MgTaN2 (I41/amd) / G0W0@r²SCAN / G0W0 electron lifetime at 2 eV 4.9 fs / inelastic mean free path of electrons at 2 eV from one-shot GW 2.76 nm / inelastic mean free path of electrons at 5 eV from one-shot GW 1.8 nm
BeGeHf (P63/mmc, #194) / G0W0@r²SCAN / G0W0 electron lifetime at 2 eV 18.6 fs / inelastic mean free path of electrons at 2 eV from one-shot GW 12.7 nm / inelastic mean free path of electrons at 5 eV from one-shot GW 1.7 nm / hot-hole lifetime at 2 eV (G0W0) 16.6 fs / inelastic mean free path (IMFP) of 2 eV holes from G₀W₀ 7.3 nm